DFT results

Task: estimate the r2SCAN+D4 result for H6OSCl2 (Pm, #6).
Answer: net magnetic moment 0.00 μB/formula unit

Q: What does vdW-DF give for Fe2Sr2CaBa3O12 (P-4, #81) (remark: doubtful; another spin order may be lower)?
A: The total magnetic moment is 8.00 μB/formula unit.

Task: estimate the vdW-DF3-opt2 result for NbMoB4 (P6/mmm).
Answer: magnetic moment 0.00 μB/formula unit

Q: What does PBE give for NaPd3H (Pm-3m)?
A: The magnetic moment is 0.00 μB/formula unit.

Q: What does r2SCAN give for In3Ca9O2 (P-3m1, #164) (remark: the magnetic order is undecided)?
A: The total spin moment is 0.34 μB per formula unit.

Task: estimate the vdW-DF-C09 result for PtCrHf2 (P4/mmm, #123).
Answer: total magnetic moment 0.46 μB per formula unit

Q: What does r2SCAN give for Nb4N5 (I4/m)?
A: The magnetic moment per formula unit is 0.00 μB.

Task: estimate the r2SCAN+rVV10 result for Sr2AsBr (R-3m, #166).
Answer: total spin moment 0.00 μB per formula unit

Task: estimate the PBE+U result for RbNiHfF7 (Cmcm) (remark: another spin order may be lower).
Answer: magnetic moment 2.0 μB/formula unit

Task: estimate the r2SCAN+rVV10 result for ScSbSe2 (C2/m, #12).
Answer: total spin moment 0.00 μB per formula unit

Q: What does vdW-DF2 give for CrKO2 (C2/m, #12)?
A: The net moment is 0.00 μB per formula unit.

Task: estimate the PBEsol result for NiPtMnGe (F-43m, #216) (remark: another spin order may be lower).
Answer: net moment per formula unit 3.94 μB

Task: estimate the PBEsol result for Cu2Ni9Fe (P4/mmm, #123).
Answer: magnetic moment 7.28 μB/formula unit

Q: What does r2SCAN+rVV10 give for cubic perovskite MoNaO3 (remark: the magnetic order is undecided)?
A: The net moment per formula unit is 0.16 μB.

Q: What does r2SCAN+rVV10 give for Li4SbBr (I41/a, #88)?
A: The magnetic moment is 0.00 μB per formula unit.

Task: estimate the HSE06 result for Al2Fe5V (R-3m, #166) (remark: doubtful: the run may have ended in a false, metastable or unconverged electronic or spin state; another spin order may be lower).
Answer: magnetic moment per formula unit 5.20 μB

Q: What does PBEsol give for CaIrO3 (Cmcm) (remark: other calculations of this phase find no net moment)?
A: The net moment per formula unit is 0.61 μB.

Task: estimate the r2SCAN result for Al20Fe10Mo3Si6 (I4/mmm, #139).
Answer: magnetic moment per formula unit 0.00 μB

Task: estimate the PBEsol result for CaNiPt3S5O3 (Cm) (remark: not the ground state).
Answer: total spin moment 0.00 μB/formula unit

Q: What does PBE give for Cs5Nb2S4Br9 (Immm)?
A: The net moment is 0.00 μB/formula unit.

Q: What does r2SCAN give for V17Si40 (C2, #5) (remark: the magnetic order is undecided)?
A: The total spin moment is 1.56 μB/formula unit.

Task: estimate the PBE result for CsLaRu4Ge4 (P4/mmm).
Answer: magnetic moment 0.00 μB/formula unit

Q: What does r2SCAN give for Ti6GaAl (P-6m2)?
A: The magnetic moment is 0.01 μB per formula unit.

Q: What does HSE06 give for BiYMn2O6 (R3, #146)?
A: The net moment is 8.0 μB/formula unit.

Task: estimate the r2SCAN+rVV10 result for CdIn2P2Te (Imm2).
Answer: magnetic moment per formula unit 0.00 μB

Task: estimate the r2SCAN+rVV10 result for LaSe2 (P4/nmm, #129).
Answer: magnetic moment 0.00 μB per formula unit

Task: estimate the HSE06 result for CsGeICl2 (Cm).
Answer: magnetic moment per formula unit 0.00 μB

Q: What does r2SCAN+rVV10 give for NiMnS4 (C2/m, #12) (remark: other calculations of this phase find no net moment)?
A: The net moment is 2.80 μB/formula unit.

Q: What does r2SCAN+U give for triclinic V2NiO6 (remark: the magnetic order is undecided)?
A: The net magnetic moment is 2.00 μB/formula unit.

Q: What does r2SCAN+U give for SnCrO4 (C2/m, #12)?
A: The magnetic moment is 2.00 μB per formula unit.

Task: estimate the r2SCAN+rVV10 result for Tl2Sb4Te (R-3m).
Answer: magnetic moment 0.00 μB per formula unit

Q: What does r2SCAN give for Ta2HfC2 (R-3m, #166)?
A: The magnetic moment is 0.00 μB/formula unit.